Simulation summary

cubic Li3Bi by DFT (PBEsol) => volume of the unit cell (Z = 4) 293.5 Å³
Na2CdSSe (space group Cm) by DFT (PBEsol) => volume of the unit cell 232.4 Å³, number of atoms in the cell 10
Pd7Ag2 (space group P-31m) by r2SCAN meta-GGA => volume of the unit cell (9 atoms) 138.5 Å³
TaVS5 (space group I4mm) by PET-OMAD-S (machine-learned potential) => volume of the unit cell 430.7 Å³, number of atoms in the cell 14